{"formula": "AlF5Zn", "sg": "C2/c", "xc": "r2SCAN meta-GGA", "remark": "has imaginary modes", "most imaginary phonon frequency [cm-1]": -33, "highest phonon frequency [cm-1]": 784, "highest longitudinal phonon frequency at gamma [cm-1]": 784}